Computed values

trigonal Zr$_4$Al$_2$CN in #164
functional: r2SCAN meta-GGA
permittivity at 633 nm (ε1): 4.3
permittivity at 633 nm (ε2): 17

CuZnSe2 in Cm
functional: r2SCAN meta-GGA
resistivity times mean free path along worst axis: 29.9 ×10⁻¹⁶ Ω m²

trigonal CsScMgF$_6$ in #149
functional: HSE06+BSE
binding energy of the lowest direct exciton: 3.435 eV
energy of the lowest bright exciton: 6.148 eV
refractive index at 589 nm with excitons: 1.492

tetragonal Pb$_4$CdS$_3$Se$_2$ in #107
functional: MACE-MPA-0 (machine-learned potential)
lowest optical phonon at the zone centre (negative if imaginary): -30.27 cm⁻¹

monoclinic As$_2$SeS$_2$ in #14, Se-on-As antisite, Wyck. 4e, frac. coords [0.05, 0.13, 0.28]
functional: HSE06 hybrid DFT
remark: further charges may be stable
transition level above valence band (+1/-1): 1.07 eV
transition level below conduction band (+1/-1): 0.72 eV

orthorhombic ZrCuAg$_2$ in #25
functional: r2SCAN meta-GGA
elastic constant (C11): 139 GPa
elastic constant (C12): 96.6 GPa
elastic constant (C13): 99.9 GPa
elastic constant (C22): 132 GPa
elastic constant (C23): 109 GPa
elastic constant (C33): 129 GPa

cubic Cs$_4$CaMn$_3$F$_{12}$ in #229
functional: r2SCAN+U
Neel temperature: 34 K
mean field temperature: 53 K
Curie Weiss temperature: -55 K
magnon bandwidth: 5.5 meV
fastest magnon speed: 2.1 km/s

perovskite CaHfS$_3$, absolute temperature 600 K
functional: r2SCAN meta-GGA
lattice thermal conductivity: 1.3 W/(m K)
isotopically pure lattice thermal conductivity: 1.3 W/(m K)
lattice thermal conductivity in 100 nm grains: 1.1 W/(m K)
lattice thermal diffusivity: 0.70 mm²/s
isochoric heat capacity: 1.85 MJ/(m³ K)
heat capacity weighted anharmonic linewidth percent of frequency: 5.9